formula; space group; method; result
Ga2S3; Imm2; DFT-PBEsol; "cell volume 211.9 Å³; number of formula units Z 2; volume per atom 21.20 Å³"
Al2CaO4; P2_1, monoclinic; DFT (r2SCAN); "cell volume 357.3 Å³; number of formula units Z 4"
HfTe3Se; Ama2, orthorhombic; optB88-vdW; cell volume (20 atoms) 614.9 Å³
BaIrGe2; Cmcm; DFT (r2SCAN); "cell volume 366.9 Å³; number of formula units Z 4; volume per atom 22.93 Å³"
Pb2FeTaSi2; C2/m, monoclinic; DFT-PBEsol; "cell volume (12 atoms) 220.4 Å³; volume per atom 18.37 Å³"
TiZr2S6; C2/m; HSE06+D3(BJ); cell volume (18 atoms) 364.9 Å³
Al2Ga2Bi2Se9; Pbam, orthorhombic; MACE-MPA-0 (machine-learned potential); "cell volume (Z = 2) 856.6 Å³; volume per atom 28.55 Å³"
Pb2CdSnTe4; R3m; PET-MAD-S 1.6 (machine-learned potential); "cell volume (hexagonal axes) 783.7 Å³; number of formula units Z 3"
SnZnF6; Fm-3m, cubic; DFT (r2SCAN); "cell volume (32 atoms) 503.7 Å³; volume per atom 15.74 Å³"
4H-Cu; P63/mmc; PET-OMat-S (machine-learned potential); "cell volume (4 atoms) 47.18 Å³; volume per atom 11.79 Å³"
GaCsSe2-mC16; -; r²SCAN+rVV10; cell volume (Z = 4) 532.3 Å³
CdYbNa2Sb2; Pmc2_1, orthorhombic; r²SCAN+rVV10; "cell volume 324.1 Å³; number of atoms in the cell 12"